First-principles data

compound	space group	case	theory	specific surface energy [J m⁻²]
orthorhombic CsFH2Na2	Immm, #71	(010) face, film thickness 11.5 Å	hybrid DFT (HSE06)	0.21